Calculated properties

Formula  Symmetry  Case  Theory  Remark  Result
monoclinic Mo6CuTe6  C2  -  r²SCAN+rVV10  -  field gradient Vzz (Cu) -1.27 ×10²¹ V/m²; field gradient's asymmetry (Cu) 0.97; quadrupole coupling size (Cu) 6.77 MHz; highest NQR line (Cu) 3.88 MHz
rhombohedral W2ZnLa2Ba2O12  R-3  p-type transport  r²SCAN + spin-orbit coupling  The holes are so heavy that they may hop rather than move in bands, which the calculation assumes  Seebeck coefficient at 600 K (doping 1e+18 per cm³) 823 μV/K; Seebeck coefficient at 600 K (doping 1e+19 per cm³) 625 μV/K; Seebeck coefficient at 600 K (doping 1e+20 per cm³) 426 μV/K; Seebeck coefficient at 600 K (doping 1e+21 per cm³) 228 μV/K
tetragonal Pb3Cs4F10  I4/mmm  -  HSE06  -  theoretical band gap 4.07 eV
A15 BiNb3  -  -  r²SCAN+rVV10  -  net magnetic moment 0.00 μB/atom
orthorhombic Al2Fe3B2(0 6 1) surface  Cmmm  -  r2SCAN  -  work function 4.67 eV
monoclinic Bi2Sr2O2Se3  C2/m  -  r2SCAN  -  shear modulus 21.6 GPa; Young's modulus 55.4 GPa; Poisson ratio 0.29; density 6.42 g/cm³; hydrostatic bulk modulus 41.7 GPa; universal anisotropy index 0.70
hexagonal Rh2Ti  P63/mmc  -  LDA  -  volume 13.7 Å³/atom
monoclinic RbP2IO8  C2/m  -  r²SCAN shifted to the HSE06 gap + spin-orbit coupling  -  refractive index at long wavelengths 1.90; electronic permittivity 3.61; refractive index at 589 nm 1.99; birefringence at long wavelengths 0.105; birefringence at 589 nm 0.134; Abbe number 13
monoclinic CsEuC2O6  C2/c  -  r2SCAN  -  hole mass (at 9° from a) 2.6 m_e; hole mass (along b) 6.9 m_e; hole mass (at 9° from the normal to the ab plane) 7.8 m_e
tetragonal Ca2Ge7O16  P-4b2  point defect Pm_Ca, in the growth that favours it most  r²SCAN with HSE06 band edges  further charges may be stable  formation energy with Fermi level in mid gap -0.85 eV
orthorhombic VMg2N3  Cmc21  point defect Si_V  HSE06  -  transition level above valence band (0/-1) 0.67 eV; transition level below conduction band (0/-1) 2.39 eV
La2Au3Al4Si2  Cmmm  -  r2SCAN  -  unscreened plasma energy of free electrons 4.23 eV; least unscreened plasma energy over polarisations 2.96 eV; lowest plasmon 14.42 eV; plasmonic quality −ε1/ε2 at 633 nm 0.01; sunlight absorbed by an opaque piece 43 %; daylight through a 10 nm film 32 %
Pb3ZnSe4  P4/mmm  -  GFN1-xTB (tight binding)  -  volume 25.3 Å³/atom
ZrNiB4  Pbam  -  r2SCAN  -  volume 8.9 Å³/atom
Mg3Pd4Ga  I4/mmm  -  r2SCAN  -  resistivity times mean free path along worst axis 9.99 ×10⁻¹⁶ Ω m²
rhombohedral NiCa4O6  R-3c  point defect N_O  r²SCAN with HSE06 band edges  -  unpaired electrons (charge +1) 2; unpaired electrons (charge 0) 1; unpaired electrons (charge -1) 0.00
cubic PdLaBa2O6  Fm-3m  -  r2SCAN  -  log moment slope with log volume 0.18; hydrostatic bulk modulus 128 GPa
amorphous strontium-titanium-oxygen (20 at.% Sr, 20 at.% Ti and 60 at.% O)  -  point defect As_Ti, mean over sites  HSE06  this method missed its lab check; a learned potential made the glass  vertical level above valence band (charge 0 to +1) 1.30 eV; vertical level below conduction band (charge 0 to +1) 3.50 eV; vertical level above valence band (charge 0 to -1) 4.17 eV; vertical level below conduction band (charge 0 to -1) 0.63 eV; vertical level above valence band (charge -1 to 0) 0.50 eV; vertical level below conduction band (charge -1 to 0) 4.30 eV
monoclinic C9H4MnN2O4  P21/c  -  r²SCAN+rVV10  -  largest spin moment within a sphere 4.06 μB; best other order less best altermagnet -0.3 meV per magnetic atom
monoclinic PuCsCl6  C2/m  -  r²SCAN+rVV10  -  hole mass (at 7° from the normal to the ab plane) 7.7 m_e; hole mass (along b) 8.5 m_e; hole mass (at 7° from a) 18 m_e
tetragonal manganese mononitride (MnN)  I4/mmm  -  r2SCAN  -  volume 9.2 Å³/atom
monoclinic BiAlB2O6  C2  -  r2SCAN  -  elastic constant (C11) 137 GPa; elastic constant (C12) 34.0 GPa; elastic constant (C13) 54.0 GPa; elastic constant (C22) 23.9 GPa; elastic constant (C23) -0.7 GPa; elastic constant (C33) 89.8 GPa
cubic Al2Co6Y3  Im-3m  -  r²SCAN + spin-orbit coupling  -  orbital moments (spins along a, Y) -0.005 μB; orbital moments (spins along a, Co) 0.066 μB
BaCuSeF  P4/nmm  holes  HSE06 + spin-orbit coupling  -  Seebeck coefficient at 900 K (doping 1e+18 per cm³) 689 μV/K; Seebeck coefficient at 900 K (doping 1e+19 per cm³) 492 μV/K; Seebeck coefficient at 900 K (doping 1e+20 per cm³) 297 μV/K; Seebeck coefficient at 900 K (doping 1e+21 per cm³) 125 μV/K